DFT results

At the MACE-MPA-0+D3(BJ) (machine-learned potential) level, ordered Mg₀.₅Cd₀.₅Cl₂ (C2/m) shows a volume of the conventional unit cell of 277.9 Å³ and a number of atoms in the cell of 12.